| Formula | Symmetry | Functional | Remark | Result |
|---|---|---|---|---|
| TlSiS3 | P-31m | r2SCAN+D4 | - | conventional cell volume 228.2 Å³; number of atoms in the cell 10 |
| ThTeF2 | Pmmn | SevenNet-l3i5 (machine-learned potential) | doubtful: it relaxed to a cell whose proportions differ from the given one's by over 8% | unit cell volume 158.5 Å³; number of atoms in the cell 8; volume per atom 19.81 Å³ |